Calculated properties

## monoclinic C3H10Cl2N2 (space group P2_1/c, #14)
r²SCAN+rVV10 shifted to the HSE06 gap results
lowest photon energy with direct absorption coefficient α_dir ≥ 1 μm⁻¹: 6.54 eV
computed absorption threshold measured from the band-gap energy: 0.10 eV
lowest photon energy with direct absorption coefficient α_dir ≥ 10 μm⁻¹: 6.65 eV
direct absorption coefficient at 589 nm: 0.00 per μm
limiting efficiency of a 0.5-micrometre-thick solar cell based on the direct absorption spectrum: 0.0 %

## C14H18N4O3 (space group P-1)
r²SCAN+rVV10 shifted to the HSE06 gap results
lowest photon energy with direct absorption coefficient α_dir ≥ 1 μm⁻¹: 4.35 eV
computed absorption threshold measured from the band-gap energy: 0.03 eV
lowest photon energy with direct absorption coefficient α_dir ≥ 10 μm⁻¹: 4.46 eV
direct absorption coefficient at 589 nm: 0.00 per μm
limiting efficiency of a 0.5-micrometre-thick solar cell based on the direct absorption spectrum: 0.0 %